Simulation summary

Calculations on P21/m Zn3Mo2O9(001) on I41/a CaMoO4(001) with r²SCAN+rVV10 yield a work per unit area to separate the interface into two free surfaces of 1.06 J/m2, a shortest interatomic distance across the interface of 2.11 Å and an interface dipole barrier of -0.09 eV. Calculations on trigonal AlPO4(10-10) on monoclinic Nb2O5(100) with r²SCAN+rVV10 yield a work per unit area to separate the interface into two free surfaces of 0.910 J/m2, a shortest interatomic distance across the interface of 1.77 Å and an interface dipole barrier of -1.77 eV. Calculations on C11b TaNi2(112) on β-BeO2H2(001) with r²SCAN+rVV10 (remark: this method failed a lab check: work of separation) yield a work per unit area to separate the interface into two free surfaces of 1.38 J/m2. Calculations on 4H SiC(11-20) on tetragonal Cu2ZnGeS4(001) with r²SCAN+rVV10 yield a work per unit area to separate the interface into two free surfaces of 1.21 J/m2, a shortest interatomic distance across the interface of 1.92 Å and an interface dipole barrier of 1.21 eV. Calculations on cubic PtSn2(110) on Mn5Si3-type Ti5Si3(10-10) with r²SCAN+rVV10 yield a work per unit area to separate the interface into two free surfaces of 2.85 J/m2, a shortest interatomic distance across the interface of 2.34 Å and a work function of PtSn2 minus that of Ti5Si3 of 0.726 eV. Calculations on C2/c Cu6Sn5(001) on Fm-3m CoSi2(110), fit 2 with r²SCAN+rVV10 yield a work per unit area to separate the interface into two free surfaces of 2.25 J/m2, a shortest interatomic distance across the interface of 2.24 Å and a work function of Cu6Sn5 minus that of CoSi2 of -0.529 eV. With r²SCAN+rVV10, we obtain for monoclinic Ni3Sn4(20-1) on monoclinic LaNbO4(010) (remark: this method failed a lab check: work of separation) a work per unit area to separate the interface into two free surfaces of 0.70 J/m2. With r²SCAN+rVV10, we obtain for Ta(110) on SrO-ended SrTiO3(001) (cubic perovskite structure) (remark: the interface didn't stay intact; this method failed a lab check: a work of adhesion's change between two substrates) a reversible work per unit area to separate the interface into two free surfaces of 1.46 J/m2, an interfacial work of adhesion (bounded above by 2γ of the metal) of 1.46 J/m2 and an equilibrium contact angle of 119 deg. Calculations on tetragonal Sr2Nb5O9(001) on orthorhombic In4Se3(010) with r²SCAN+rVV10 (remark: this method failed a lab check: work of separation) yield a work per unit area to separate the interface into two free surfaces of 0.61 J/m2. With r²SCAN+rVV10, we obtain for Pnma SrSnO3(010) on I-42m Cu2CdGeSe4(001) a work per unit area to separate the interface into two free surfaces of 0.84 J/m2, a shortest interatomic distance across the interface of 2.01 Å and an interface dipole barrier of 0.43 eV. Calculations on chalcopyrite AgAlTe2(110) on hexagonal CrSi2(10-10) with r²SCAN+rVV10 yield a work per unit area to separate the interface into two free surfaces of 1.68 J/m2, a shortest interatomic distance across the interface of 2.51 Å and an interface dipole barrier of 0.881 eV. With r²SCAN+rVV10, we obtain for face-centered cubic Rh(100) on B1 MgO(100) (remark: this method failed a lab check: work of separation) a work per unit area to separate the interface into two free surfaces of 1.08 J/m2.